First-principles data

Compound, Symmetry, Theory, Result
Al3ZrHf2, Cmmm, HSE, unit-cell volume 226.8 Å³; number of formula units Z 2
H3O5Cl, P2_1/c, r2SCAN+rVV10, unit-cell volume 351.0 Å³; number of formula units Z 4; volume per atom 9.750 Å³
Ir2ZnSi, P4/mmm, SevenNet-0 (machine-learned potential), unit-cell volume 56.85 Å³; number of formula units Z 1
HfK2Sb2O6, P-3m1, r2SCAN+rVV10, unit-cell volume (Z = 1) 204.5 Å³
GaCaSi, P-6m2, r²SCAN, unit-cell volume 64.20 Å³; number of formula units Z 1
ZnNb4C2Sb, P-6m2, r²SCAN, unit-cell volume (Z = 1) 121.6 Å³; volume per atom 15.20 Å³
SrEu(CO3)2, R-3, r2SCAN+rVV10, unit-cell volume (hexagonal axes) 423.6 Å³; number of formula units Z 3
Pb2Ti3O8, C2/m, r²SCAN, unit-cell volume (26 atoms) 361.1 Å³